First-principles data

Crystal; Space group; Functional; Remark; Result
HfTi2N3; I4/mmm; PET-OMAD-S (machine-learned potential); -; "volume of the conventional unit cell 121.4 Å³; number of formula units Z 2"
orthorhombic sodium peroxide (NaO); No. 71; BLYP; -; "volume of the conventional unit cell 113.0 Å³; number of atoms in the cell 8; volume per atom 14.12 Å³"
SnSiO4; I-4; WC; -; "volume of the conventional unit cell 215.3 Å³; number of formula units Z 2"
behierite (tantalum borate); -; r²SCAN+rVV10; -; "volume of the conventional unit cell 211.0 Å³; number of atoms in the cell 24; volume per atom 8.790 Å³"
tetragonal Mn2PtNi9; No. 123; SCAN; -; "volume of the conventional unit cell 134.6 Å³; number of formula units Z 1; volume per atom 11.22 Å³"
ScTiCo2; P4/mmm; r²SCAN; doubtful; "volume of the conventional unit cell 57.54 Å³; number of formula units Z 1"
cubic BaSrAuAs; No. 216; PBE; -; "volume of the conventional unit cell 482.9 Å³; number of atoms in the cell 16; volume per atom 30.18 Å³"
orthorhombic Ca3Sn5; No. 63; HISS; -; "volume of the conventional unit cell 912.7 Å³; number of atoms in the cell 32; volume per atom 28.52 Å³"
monoclinic Cr3Pd2; No. 12; r²SCAN; -; volume of the conventional unit cell (10 atoms) 144.4 Å³
cubic Pb2SnTiO6; No. 225; SevenNet-0 (machine-learned potential); -; volume of the conventional unit cell (40 atoms) 530.8 Å³
monoclinic Rb2Mn2CoO4; No. 15; PBE+U; -; "volume of the conventional unit cell (Z = 4) 614.2 Å³; volume per atom 17.06 Å³"
tetragonal Cs2AgCl4; No. 139; r²SCAN+rVV10; -; "volume of the conventional unit cell (14 atoms) 439.6 Å³; volume per atom 31.40 Å³"
trigonal InB5As2Sb4; No. 156; MACE-MPA-0 (machine-learned potential); -; "volume of the conventional unit cell 232.4 Å³; number of formula units Z 1"
hexagonal CuAg3Au3Ga2; No. 189; r²SCAN; -; "volume of the conventional unit cell 147.2 Å³; number of formula units Z 1"
D022 niobium trialuminide; No. 139; LDA; -; volume of the conventional unit cell (8 atoms) 122.5 Å³
NiAu2Zn3; P4/mmm; r²SCAN+rVV10; -; "volume of the conventional unit cell 84.42 Å³; number of atoms in the cell 6"